First-principles data

According to r²SCAN+rVV10, Ca2RhB (C2/m) has an E_above_hull of 83 meV/atom, an atomisation energy per atom of 4.48 eV/atom, a density of states at the Fermi level of 0.56 per eV per atom, an unrenormalised electronic heat capacity coefficient of 5.28 mJ/(mol K²) and a density of 3.46 g/cm3.
According to DFT-r2SCAN, TaMnAl (R-3m) has an E_above_hull of 66 meV/atom, an atomisation energy per atom of 5.17 eV/atom, a density of states at the Fermi level of 0.54 per eV per atom, an unrenormalised electronic heat capacity coefficient of 3.84 mJ/(mol K²), a density of 9.80 g/cm3 and an E_form (SOC) of -0.250 eV/atom.